| Crystal | Space group | Method | Cell volume (Z = 2) [Å³] |
|---|---|---|---|
| Ga<sub>2</sub>CuS<sub>4</sub> | I-4 | LDA | 264.8 |